DFT results

According to DFT-r2SCAN, Nd3Ga (Pm-3m) has a superconducting temperature at other mu star without 4f moments (0.10) of 13 K and a superconducting temperature at other mu star without 4f moments (0.16) of 11 K.